Ba3ZrRuO7(001) surface (I4mm, No. 107), outermost layer O, subsurface Ba and RuO2 by DFT (r2SCAN) -> work function Φ 1.65 eV
Sc12Co6Ga (Im-3, No. 204) by DFT (r2SCAN) -> net magnetization 0.05 Bohr magnetons per atom
ScHfSnC (P63mc, No. 186) by DFT (r2SCAN) -> reflectance at 450 nm 49 %, reflectance at 550 nm 53 %, reflectance at 633 nm 51 %, reflectance at 650 nm 51 %
Y2Cu9Zn8 (R-3m, No. 166) by DFT (r2SCAN) -> calculated density 7.79 g/cm3, signed distance to the hull of all other phases (positive above) 7 meV atom⁻¹, cohesive energy (E_coh) 3.14 eV per atom, DOS at EF 0.40 per eV per atom
GeIrTe (P21/c) by HSE06+SOC -> intrinsic σ/τ along the most conductive axis at 600 K 3.7e-05 ×10¹⁸ per Ω m s, intrinsic σ/τ along the most conductive axis at 900 K 0.0059 ×10¹⁸ per Ω m s, second-highest principal conductivity over scattering time at 600 K without doping 2e-05 ×10¹⁸ per Ω m s, second-highest principal conductivity over scattering time at 900 K without doping 0.0037 ×10¹⁸ per Ω m s, undoped σ/τ along the least conducting axis at 900 K 0.0025 ×10¹⁸ per Ω m s
ThMnCoSn2 (P4/nmm) by DFT (r2SCAN) -> net magnetization 0.00 Bohr magnetons per atom
AcBr3 (P63/m, No. 176), conduction-band electrons by HSE06+SOC -> maximum power factor divided by relaxation time at room temperature 3.4 ×10¹⁰ W/(m K² s), maximum power factor divided by relaxation time at 600 K 8.6 ×10¹⁰ W/(m K² s), maximum power factor divided by relaxation time at 900 K 14 ×10¹⁰ W/(m K² s)
InGaAs2 (P-4m2, No. 115), Al hopping between interstitial positions, ordered zinc-blende, q = +3 by DFT (r2SCAN) -> 2D migration barrier in the (0 0 1) plane 1.18 eV, activation barrier for 3D migration (upper bound) 1.35 eV
Y4Pt3Au (Pmm2, No. 25) by DFT (r2SCAN) -> shear modulus μ 32.2 GPa, Young's modulus E 87.6 GPa, Poisson's ratio ν 0.36, calculated density 10.5 g/cm3, bulk modulus B 103 GPa, universal anisotropy 0.49
MnCo3Ge2 (P-3m1, No. 164), double counting: fixed, bands: r2scan, kelvin: 600 by r2SCAN+DMFT at 600 K with a fixed double counting -> magnetic-ion contribution to the states at the poorer edge of the DMFT gap (0 if there is no gap or a wide band sets it) 0.00 %
TmFeO3(001) surface (Pnma, No. 62), outermost layer 2 O, subsurface O by r2SCAN+U (remark: 4f moments left out) -> Fe magnetic moment (topmost sites, within atomic spheres) 3.79 μ_B
Ta2CoSi2 (C2/m) by DFT (r2SCAN) -> minimum matching area on AlN(0001) within 2% lattice mismatch 125 Å², epitaxial strain on AlN(0001) (best simple match) 15.5 %
BaAsS2 (P21/c), electrons by r2SCAN+SOC -> thermoelectric power (TEP) at 600 K with doping of 1e+18 per cubic centimetre -619 μV K⁻¹, thermoelectric power (TEP) at 600 K with doping of 1e+19 per cubic centimetre -421 μV K⁻¹, thermoelectric power (TEP) at 600 K with doping of 1e+20 per cubic centimetre -226 μV K⁻¹, thermoelectric power (TEP) at 600 K with doping of 1e+21 per cubic centimetre -65 μV K⁻¹
Sc3Co8Al (R3m, No. 160) by DFT (r2SCAN) -> atomic volume 13.3 A^3/atom
ZrFe4B4 (P42/nmc) by DFT (r2SCAN) -> computed band gap 0.00 eV
Mg7MnO8 (P4/mmm), +1% uniaxial strain along [110], other dimensions held by hybrid DFT (HSE06) -> highest spin moment of any atom 4.550 μ_B, median of the energy distribution of optical transitions 14.43 eV
SrGa2SiO6 (C2/c, No. 15), positive charge carriers (holes) by HSE06+SOC -> maximum power factor divided by relaxation time at room temperature 6.2 ×10¹⁰ W/(m K² s), maximum power factor divided by relaxation time at 600 K 11 ×10¹⁰ W/(m K² s), maximum power factor divided by relaxation time at 900 K 13 ×10¹⁰ W/(m K² s)
FeBPO4(OH)2 (P3221) by hybrid DFT (HSE06) -> computed Eg^dir 4.05 eV
La4InC (Cmcm, No. 63) by DFT (r2SCAN) (remark: elastically unstable) -> stiffness coefficient c44 -26.5 GPa, stiffness coefficient c55 28.2 GPa, stiffness coefficient c66 28.3 GPa
Sc2IrGa8(113) surface (P4/mmm, No. 123) by RPBE -> adsorption energy of atomic nitrogen at the GGA-RPBE level -0.17 eV
Bi3Sb2Se (Immm) by PET-OMAD-S (machine-learned potential) -> heat of formation -0.06 eV per atom
Sc2ZrO(10-10) surface (P63/mmc, No. 194), 5.4 Å thick layer by DFT-LDA -> work function Φ 3.31 eV
CaCo2Si2 (I4/mmm, No. 139) by DFT (r2SCAN) -> thermal pressure coefficient along the a axis at room temperature 3.5 MPa/K, b-axis thermal pressure coefficient at room temperature 3.5 MPa/K, c-axis thermal pressure coefficient at room temperature 3.2 MPa/K
Sn4BiSb5 (I4/mmm, No. 139) by r2SCAN+rVV10 -> bismuth 6p occupation number per atom 3.0, occupied Bi 6p band center relative to the Fermi level -3.47 eV, antimony 5s occupation number per atom 1.7, occupied Sb 5s band center relative to the Fermi level -9.10 eV, antimony 5p occupation number per atom 3.3, occupied Sb 5p band center relative to the Fermi level -2.85 eV
Ti5Si (R32), dilute B solute on Si's site by DFT (r2SCAN) (remark: with a chemical potential of -2.14 eV for the replaced atom) -> dissolution energy from the elemental solute 0.00 eV
PaNF (R-3m) by DFT (r2SCAN) -> density-of-states mass of conduction electrons 20 m0, NC (300 K) 2.2e+21 per cm³, separation between the lowest conduction band and the next one of the same spin 0.05 eV, mh* 6.8 m0, valence band DOS mass 20 m0, 300 K effective density of valence-band states NV 2.2e+21 per cm³
HfPdIn (P-62m, No. 189) by DFT (r2SCAN) -> indium 5p occupation number per atom 2.4, occupied In 5p band center relative to the Fermi level -3.15 eV
Co2P (Pm, No. 6) by DFT (r2SCAN) -> DOS(EF) 0.16 per eV per atom
Cu3HfO5 (C2/m) by DFT (r2SCAN) -> heat of formation -1.57 eV per atom
MgCoP (Pnma, No. 62) by DFT (r2SCAN) -> average Bader volume per Mg atom 5.2 Å^3, average Bader volume per Co atom 13.4 Å^3, average Bader volume per P atom 20.3 Å^3
ScSbSe2Te (P1, No. 1), V_Sc[0] (next to 3 Se and 3 Te), 30-atom host supercell by HSE06+D3(BJ) -> computed largest energy gap near the Fermi level 0.673 eV, computed ε(lowest unoccupied) − ε(highest occupied) 0.000 eV
Sr3Pd2Sb4 (C2/m, No. 12) by r2SCAN+rVV10 -> ratio of absorption cross-section to particle volume for a small sphere suspended in water at wavelengths of 400 to 700 nm 18 μm²/μm³, ratio of absorption cross-section to particle volume for a small sphere suspended in water at wavelengths of 700 to 1350 nm 6.3 μm²/μm³